Computed values

When rhombohedral Ga2MgRh2Zn2 (R-3m, rhombohedral) is calculated with DFT-r2SCAN, the interband imaginary permittivity ε″ at 0.5 eV is 69, the interband imaginary permittivity ε″ at 0.75 eV is 31, the interband imaginary permittivity ε″ at 1 eV is 18, the interband imaginary permittivity ε″ at 1.25 eV is 11, the interband imaginary permittivity ε″ at 1.5 eV is 10 and the interband imaginary permittivity ε″ at 2 eV is 13. We ran DFT-r2SCAN on orthorhombic CuInY (Pmma, orthorhombic) and found that its interband imaginary permittivity ε″ at 3 eV is 13 and its interband imaginary permittivity ε″ at 5 eV is 5.9. When cubic Al4CaZr (F-43m, cubic) is calculated with DFT-r2SCAN, the interband imaginary permittivity ε″ at 0.5 eV is 51, the interband imaginary permittivity ε″ at 0.75 eV is 34, the interband imaginary permittivity ε″ at 1 eV is 23, the interband imaginary permittivity ε″ at 1.25 eV is 16, the interband imaginary permittivity ε″ at 1.5 eV is 19 and the interband imaginary permittivity ε″ at 2 eV is 38. When rhombohedral HfS2Sn (R-3m, rhombohedral) is calculated with DFT-r2SCAN, the interband imaginary permittivity ε″ at 0.5 eV is 14, the interband imaginary permittivity ε″ at 0.75 eV is 17, the interband imaginary permittivity ε″ at 1 eV is 9.9, the interband imaginary permittivity ε″ at 1.25 eV is 9.2, the interband imaginary permittivity ε″ at 1.5 eV is 9.5 and the interband imaginary permittivity ε″ at 2 eV is 6.5. When tetragonal GeTeZr (P4/nmm, tetragonal) is calculated with DFT-r2SCAN, the interband imaginary permittivity ε″ at 0.5 eV is 36, the interband imaginary permittivity ε″ at 0.75 eV is 9.7, the interband imaginary permittivity ε″ at 1 eV is 5.7, the interband imaginary permittivity ε″ at 1.25 eV is 7.3, the interband imaginary permittivity ε″ at 1.5 eV is 7.5 and the interband imaginary permittivity ε″ at 2 eV is 9.3. When Ta4VMo5 (P4/mmm) is calculated with DFT-r2SCAN, the interband imaginary permittivity ε″ at 0.5 eV is 48, the interband imaginary permittivity ε″ at 0.75 eV is 32, the interband imaginary permittivity ε″ at 1 eV is 28, the interband imaginary permittivity ε″ at 1.25 eV is 28, the interband imaginary permittivity ε″ at 1.5 eV is 23 and the interband imaginary permittivity ε″ at 2 eV is 17. We ran DFT-r2SCAN on hexagonal C2CuTi4Zn (P-6m2, hexagonal) and found that its interband imaginary permittivity ε″ at 0.5 eV is 74, its interband imaginary permittivity ε″ at 0.75 eV is 63, its interband imaginary permittivity ε″ at 1 eV is 35, its interband imaginary permittivity ε″ at 1.25 eV is 24, its interband imaginary permittivity ε″ at 1.5 eV is 14 and its interband imaginary permittivity ε″ at 2 eV is 11. When MgInGa4 (Immm) is calculated with DFT-r2SCAN, the interband imaginary permittivity ε″ at 3 eV is 14 and the interband imaginary permittivity ε″ at 5 eV is 2.3. We ran DFT-r2SCAN on tetragonal AgCaGeNi (P4/nmm, tetragonal) and found that its interband imaginary permittivity ε″ at 0.5 eV is 52, its interband imaginary permittivity ε″ at 0.75 eV is 39, its interband imaginary permittivity ε″ at 1 eV is 26, its interband imaginary permittivity ε″ at 1.25 eV is 18, its interband imaginary permittivity ε″ at 1.5 eV is 11 and its interband imaginary permittivity ε″ at 2 eV is 10. When tetragonal Pd6TiTl (P4/mmm, tetragonal) is calculated with DFT-r2SCAN, the interband imaginary permittivity ε″ at 3 eV is 17 and the interband imaginary permittivity ε″ at 5 eV is 6.0. When SnNb3S6 (P63/mcm) is calculated with DFT-r2SCAN, the interband imaginary permittivity ε″ at 3 eV is 11 and the interband imaginary permittivity ε″ at 5 eV is 14. When hexagonal B2Nb3Sn (P63/mmc, hexagonal) is calculated with DFT-r2SCAN, the interband imaginary permittivity ε″ at 0.5 eV is 27, the interband imaginary permittivity ε″ at 0.75 eV is 41, the interband imaginary permittivity ε″ at 1 eV is 26, the interband imaginary permittivity ε″ at 1.25 eV is 23, the interband imaginary permittivity ε″ at 1.5 eV is 26 and the interband imaginary permittivity ε″ at 2 eV is 19. We ran DFT-r2SCAN on orthorhombic Si6Sr5 (Cmmm, orthorhombic) and found that its interband imaginary permittivity ε″ at 0.5 eV is 21, its interband imaginary permittivity ε″ at 0.75 eV is 16, its interband imaginary permittivity ε″ at 1 eV is 21, its interband imaginary permittivity ε″ at 1.25 eV is 11, its interband imaginary permittivity ε″ at 1.5 eV is 6.8 and its interband imaginary permittivity ε″ at 2 eV is 6.1. When Ni2IrSe6 (C2/m) is calculated with r2SCAN+rVV10, the interband imaginary permittivity ε″ at 0.5 eV is 47, the interband imaginary permittivity ε″ at 0.75 eV is 46, the interband imaginary permittivity ε″ at 1 eV is 41, the interband imaginary permittivity ε″ at 1.25 eV is 34, the interband imaginary permittivity ε″ at 1.5 eV is 27 and the interband imaginary permittivity ε″ at 2 eV is 18. We ran DFT-r2SCAN on TaAgAl (P21/m) and found that its interband imaginary permittivity ε″ at 3 eV is 16 and its interband imaginary permittivity ε″ at 5 eV is 10. When Rh2TaAl (I4/mmm) is calculated with DFT-r2SCAN, the interband imaginary permittivity ε″ at 0.5 eV is 30, the interband imaginary permittivity ε″ at 0.75 eV is 23, the interband imaginary permittivity ε″ at 1 eV is 19, the interband imaginary permittivity ε″ at 1.25 eV is 20, the interband imaginary permittivity ε″ at 1.5 eV is 20 and the interband imaginary permittivity ε″ at 2 eV is 19.